DFT results

With DFT-r2SCAN, we obtain for Pd3Pt2 (space group I4/mmm) a DOS at the Fermi level (SOC included) of 1.75 per eV per atom.
With DFT-r2SCAN, we obtain for Ta2V3Sn (space group P6_3/mmc) a DOS at the Fermi level (SOC included) of 1.23 per eV per atom.
Calculations on Ni5Pt4Cu (space group C2/m) with DFT-r2SCAN yield a DOS at the Fermi level (SOC included) of 0.93 per eV per atom and an atomization energy per atom with SOC of 4.83 eV per atom.
With r2SCAN+rVV10, we obtain for ThSiTe (space group I4/mmm) a DOS at the Fermi level (SOC included) of 0.21 per eV per atom.
Calculations on Ba2In2Sb3 (space group C2/m) with r2SCAN+rVV10 yield a DOS at the Fermi level (SOC included) of 0.17 per eV per atom.
With r2SCAN+rVV10, we obtain for YMgSb (space group I4/mmm) a DOS at the Fermi level (SOC included) of 0.34 per eV per atom.
Calculations on HfTiGa2 (space group I4_1md) with DFT-r2SCAN yield a DOS at the Fermi level (SOC included) of 0.36 per eV per atom.
With DFT-r2SCAN, we obtain for Ce2AuSi3 (space group P-6m2) a DOS at the Fermi level (SOC included) of 1.06 per eV per atom.
With r2SCAN+rVV10, we obtain for BaSrAuAl (space group R3m) a DOS at the Fermi level (SOC included) of 0.77 per eV per atom.
With DFT-r2SCAN, we obtain for Ba3Pd2Sn2 (space group Pbcm) a DOS at the Fermi level (SOC included) of 0.41 per eV per atom.
With DFT-r2SCAN, we obtain for HfTiNbPt (space group P4mm) a DOS at the Fermi level (SOC included) of 0.79 per eV per atom and an atomization energy per atom with SOC of 6.10 eV per atom.
Calculations on Tl2CrPuS4 (space group P2/m) with DFT-r2SCAN yield a DOS at the Fermi level (SOC included) of 0.20 per eV per atom.
With r2SCAN+rVV10, we obtain for AgRh2Te4 (space group Fd-3m) a DOS at the Fermi level (SOC included) of 0.33 per eV per atom.
With r2SCAN+rVV10, we obtain for RbRhNpSe3 (space group P21/m) a DOS at the Fermi level (SOC included) of 0.36 per eV per atom.
With DFT-r2SCAN, we obtain for SrPt3Cu2 (space group P6/mmm) a DOS at the Fermi level (SOC included) of 0.50 per eV per atom.
Calculations on Ta2Ni2GeSi (space group Pmc21) with DFT-r2SCAN yield a DOS at the Fermi level (SOC included) of 0.50 per eV per atom.
Calculations on CoTe2 (space group Pa-3) with DFT-r2SCAN yield a DOS at the Fermi level (SOC included) of 0.28 per eV per atom.
With DFT-r2SCAN, we obtain for Mg8AgAu2 (space group C2/m) a DOS at the Fermi level (SOC included) of 0.33 per eV per atom.
Calculations on Mn2NiIr (space group I-4m2) with DFT-r2SCAN yield a DOS at the Fermi level (SOC included) of 0.55 per eV per atom and an atomization energy per atom with SOC of 4.65 eV per atom.
Calculations on RbTe6 (space group C2/c) with r2SCAN+rVV10 yield a DOS at the Fermi level (SOC included) of 0.14 per eV per atom.
Calculations on Pd4Au3Zn (space group I4/mmm) with DFT-r2SCAN yield a DOS at the Fermi level (SOC included) of 0.51 per eV per atom.
With DFT-r2SCAN, we obtain for Hf4ZnSnN2 (space group P-6m2) a DOS at the Fermi level (SOC included) of 0.28 per eV per atom.
Calculations on YIrSb (space group Pnma) with DFT-r2SCAN yield a DOS at the Fermi level (SOC included) of 0.44 per eV per atom.
With r2SCAN+rVV10, we obtain for TaNiSe2 (space group P2_1/c) a DOS at the Fermi level (SOC included) of 0.27 per eV per atom.